Formula & Symmetry & Theory & Volume of the unit cell [Å³] & Number of atoms in the cell \\
\hline
Sr-Ni-Pt-Al compound SrNiPtAl$_{5}$ & Imm2, No. 44 & r2SCAN & 291.4 & 16 \\